Calculated properties

| Formula | Symmetry | Theory | Volume [Å³/atom] |
|---|---|---|---|
| HfC2O6 | #122 | r2SCAN+rVV10 | 13.0 |